{"compound": "GeSi2O6", "space_group": "C222", "method": "PBEsol", "cell volume V [Å³]": 262.2, "number of formula units Z": 2, "volume per atom [Å³]": 14.57}